Simulation summary

Calculations on rubidium iron rhodium arsenide (RbFeRhAs2) (space group #119) with r²SCAN yield a unit cell volume of 226.5 Å³, a number of formula units Z of 2 and a volume per atom of 22.65 Å³.
Calculations on hafnium zirconium carbide (HfZr3C4) (space group #65) with LDA yield a unit cell volume of 197.0 Å³, a number of formula units Z of 2 and a volume per atom of 12.31 Å³.
With GGA-PBE, we obtain for Zn3Ge3P4F4 (space group #44) a unit cell volume of 538.4 Å³, a number of atoms in the cell of 28 and a volume per atom of 19.23 Å³.
Calculations on vanadium tungsten oxide (V2W2O11) (space group #166) with MACE-MPA-0+D3(BJ) (machine-learned potential) yield a unit cell volume (hexagonal axes) of 663.1 Å³ and a number of atoms in the cell of 45.
With GGA-PBEsol, we obtain for rubidium indium gallium selenide (Rb2InGaSe4) (space group #121) a unit cell volume of 457.7 Å³ and a number of formula units Z of 2.
Calculations on Ga2PSb (space group #115) with GGA-PBE yield a unit cell volume of 101.4 Å³ and a number of formula units Z of 1.
With HSE, we obtain for aluminum vanadium oxide (AlVO4) (space group #216) a unit cell volume of 497.4 Å³ and a number of formula units Z of 4.
With GGA-PBE, we obtain for RbSb(BF4)F3 (space group R3m) a unit cell volume (hexagonal axes) of 615.9 Å³ and a number of atoms in the cell of 30.
Calculations on alpha-ThC2 with r2SCAN-L yield a unit cell volume of 187.7 Å³ and a number of formula units Z of 4.
With r²SCAN, we obtain for Nb3SiC (space group #63) a unit cell volume of 288.0 Å³ and a number of formula units Z of 4.
With GGA-PBEsol, we obtain for Cu2SiS2Te (space group #44) a unit cell volume of 235.2 Å³ and a number of atoms in the cell of 12.
Calculations on Tl3(NO3)Br2 (space group #38) with r2SCAN+rVV10 yield a unit cell volume (18 atoms) of 397.3 Å³.
With r2SCAN+D3(BJ), we obtain for GeS2 (space group #205) a unit cell volume of 210.4 Å³, a number of formula units Z of 4 and a volume per atom of 17.53 Å³.
Calculations on copper cadmium hafnium telluride (Cu2CdHfTe4) (space group #111) with HSEsol yield a unit cell volume (Z = 1) of 234.1 Å³.
With GGA-PBEsol, we obtain for Na4AgAlSn2 intermetallic (space group #12) a unit cell volume (16 atoms) of 415.3 Å³.
Calculations on stannite Cu2CdGeSe4 (space group I-42m) with r²SCAN yield a unit cell volume (Z = 2) of 369.9 Å³.
Calculations on Zr2IrSn (space group C2/m) with r²SCAN yield a unit cell volume (16 atoms) of 338.9 Å³.
With CHGNet 0.3.0 (machine-learned potential), we obtain for rubidium lanthanum sulfide (RbLaS2) (space group #166) a unit cell volume (hexagonal axes) of 372.8 Å³ and a number of formula units Z of 3.
Calculations on ZnGeP2 (space group C222) with r2SCAN+SOC yield a unit cell volume (Z = 2) of 158.8 Å³.
With r2SCAN+U, we obtain for sarcopside-type Ni3(PO4)2 a unit cell volume of 277.7 Å³ and a number of atoms in the cell of 26.
With optB88-vdW, we obtain for fluorite-type BiO2 a unit cell volume of 173.3 Å³, a number of atoms in the cell of 12 and a volume per atom of 14.44 Å³.
Calculations on Na3InCl6 (space group P-31c) with r2SCAN+rVV10 yield a unit cell volume (Z = 2) of 497.2 Å³ and a volume per atom of 24.86 Å³.
With EAM (force field), we obtain for Pd7Au2 (space group C2/m) a unit cell volume (18 atoms) of 273.9 Å³.
With r2SCAN+U, we obtain for copper manganese oxide (CuMn2O4) (space group #74) a unit cell volume (Z = 4) of 294.0 Å³.
With GGA-PBEsol, we obtain for HfFeCd4 intermetallic (space group #216) (remark: not the ground state) a unit cell volume of 458.3 Å³ and a number of atoms in the cell of 24.
With r²SCAN, we obtain for Zr2BeGe2SiSe (space group #129) a unit cell volume (14 atoms) of 237.4 Å³.
Calculations on Sc2Mn2N3Cl3 (space group P-6m2) with GGA-PBE yield a unit cell volume (10 atoms) of 162.5 Å³.
Calculations on BaMg2AsSb (space group #156) with PBEsol+D3 yield a unit cell volume (Z = 1) of 141.5 Å³.
With r2SCAN+U, we obtain for bismuth iron niobium oxide (Bi2FeNb3O12) (space group #7) a unit cell volume (36 atoms) of 456.1 Å³.
With r2SCANh, we obtain for Cu5InSi2Se8 (space group #1) a unit cell volume of 1038 Å³ and a number of atoms in the cell of 48.
Calculations on Sc2TeSe (space group #156) with optB88-vdW yield a unit cell volume of 303.3 Å³, a number of atoms in the cell of 12 and a volume per atom of 25.28 Å³.
Calculations on Ta2Nb2AsBi3 (space group #5) with LDA yield a unit cell volume (16 atoms) of 331.6 Å³.